Computed values

cubic ScSe(100) on top of hexagonal ZrNi3(0001)
functional: r2SCAN+rVV10
work of separation W_sep: 1.91 J m-2
shortest interatomic distance across the interface: 2.43 Å
contact potential difference: -1.57 eV

rhombohedral GaBO3(10-14) on top of orthorhombic GeS(100)
functional: r2SCAN+rVV10
work of separation W_sep: 0.38 J m-2
shortest interatomic distance across the interface: 2.78 Å
potential step due to the interface dipole: 0.15 eV

tetragonal SrNb4O6(001) on top of hexagonal CaIn2P2(10-10)
functional: r2SCAN+rVV10
remark: this method failed a lab check: work of separation
work of separation W_sep: 0.789 J m-2

tetragonal MgF2(110) on top of orthorhombic TcP3(100)
functional: r2SCAN+rVV10
work of separation W_sep: 0.219 J m-2
shortest interatomic distance across the interface: 2.44 Å
potential step due to the interface dipole: -0.0746 eV

hexagonal C(0001) on top of cubic RbH(100)
functional: r2SCAN+rVV10
remark: this method failed a lab check: work of separation
work of separation W_sep: 0.238 J m-2

tetragonal NbAs(101) on top of cubic Li3Sb(110), lattice match 3
functional: r2SCAN+rVV10
remark: this method failed a lab check: work of separation
work of separation W_sep: 1.28 J m-2

Fm-3m PbS(110) on I4/mmm Bi2O2Se(103)
functional: r2SCAN+rVV10
work of separation W_sep: 0.68 J m-2
shortest interatomic distance across the interface: 2.34 Å
potential step due to the interface dipole: -0.13 eV

cubic ZnSe(110) on top of rhombohedral BaTiO3(11-20)
functional: r2SCAN+rVV10
work of separation W_sep: 1.04 J m-2
shortest interatomic distance across the interface: 2.01 Å
potential step due to the interface dipole: 1.86 eV

monoclinic Ag2SiS3(10-1) on top of trigonal BaMg2As2(0001)
functional: r2SCAN+rVV10
work of separation W_sep: 0.521 J m-2
shortest interatomic distance across the interface: 2.52 Å
potential step due to the interface dipole: 0.380 eV

P-3m1 ZrTe2(0001) on P6/mmm YbSi2(11-21)
functional: r2SCAN+rVV10
work of separation W_sep: 0.809 J m-2
shortest interatomic distance across the interface: 3.10 Å

cubic CdTe(110) on top of monoclinic ZrMo2O8(001)
functional: r2SCAN+rVV10
work of separation W_sep: 0.36 J m-2
shortest interatomic distance across the interface: 2.27 Å
potential step due to the interface dipole: -0.62 eV

cubic SrTiO3(110) on top of orthorhombic CaSnO3(001), lattice match 3
functional: r2SCAN+rVV10
work of separation W_sep: 2.89 J m-2
shortest interatomic distance across the interface: 1.97 Å
potential step due to the interface dipole: -0.125 eV

hexagonal ScB2(0001) on top of rhombohedral GeSb2Te4(0001)
functional: r2SCAN+rVV10
remark: this method failed a lab check: work of separation
work of separation W_sep: 1.85 J m-2

trigonal SrMg2Bi2(0001) on top of tetragonal CdSiAs2(110)
functional: r2SCAN+rVV10
work of separation W_sep: 0.678 J m-2
shortest interatomic distance across the interface: 2.51 Å
potential step due to the interface dipole: -1.20 eV